At the r2SCAN+U level, SrMg$_2$VF$_8$ (Cmmm) shows a J$_s$ of 0.22 T.

At the r2SCAN level, NiPt$_3$Ag$_2$ (P$\bar{3}$m1) shows a J$_s$ of 0.20 T and an electron spin polarisation at ε$_F$ of -33 %.

At the r2SCAN level, Fe$_2$Ni (P$\bar{3}$m1) shows a J$_s$ of 2.17 T and an electron spin polarisation at ε$_F$ of -72 %.

According to r2SCAN, GaMo$_4$Te$_4$Se$_4$ (F$\bar{4}$3m) has a J$_s$ of 0.038 T.